monoclinic Ga₂PtCa₂ (C2/m) by r²SCAN -> cell volume (20 atoms) 452.6 Å³, volume per atom 22.63 Å³
tetragonal PdNi (P4mm) by PBEsol -> unit cell volume (6 atoms) 75.44 Å³